DFT results

r2SCAN run on TaIr3Al2 [P4/mmm] finished: volume of the unit cell (6 atoms) = 85.14 Å³
r2SCAN run on LuHfGe₄ [Pm] finished: unit cell volume = 112.8 Å³, number of atoms in the cell = 6
r2SCAN+rVV10 run on Rb₂MoS₃ [Cmcm] finished: unit cell volume (Z = 4) = 671.0 Å³
vdW-DF-cx run on LuSe2 [Immm] finished: conventional cell volume (12 atoms) = 271.2 Å³
WC run on AuCdAlTe₃ [Cm] finished: unit cell volume (Z = 2) = 376.4 Å³
AM05 run on LaN [F4̄3m] finished: volume of the conventional unit cell (Z = 4) = 170.9 Å³
r2SCAN+D3(BJ) run on PtPd₃Se₈ [C2/m] finished: volume of the conventional unit cell = 479.5 Å³, number of atoms in the cell = 24, volume per atom = 19.98 Å³
PBE+D4 run on In₂AlP₃ [P3m1] finished: unit cell volume = 142.0 Å³, number of atoms in the cell = 6
r2SCAN+D4 run on PtSCl [C2/m] finished: unit cell volume (12 atoms) = 266.6 Å³
rev-vdW-DF2 run on BTe [R3m] finished: unit-cell volume (hexagonal axes, 12 atoms) = 252.0 Å³
mBEEF run on Ba3Si5 [P-62m] finished: cell volume V = 228.8 Å³, number of atoms in the cell = 8
r2SCAN run on Pt2Te [C2/m] finished: cell volume = 232.1 Å³, number of formula units Z = 4
r2SCAN run on Ga₅P₄Sb [Cm] finished: unit-cell volume = 435.0 Å³, number of formula units Z = 2
HSE06 run on Ca₃Tc₂O₇ [Cmc2₁] finished: unit cell volume = 588.5 Å³, number of atoms in the cell = 48
r2SCAN run on Co₅Ir₂Ga [Amm2] finished: unit cell volume = 194.6 Å³, number of formula units Z = 2, volume per atom = 12.16 Å³
PBEsol run on Ag₃Pb [Fm3̄m] finished: cell volume V (Z = 4) = 308.5 Å³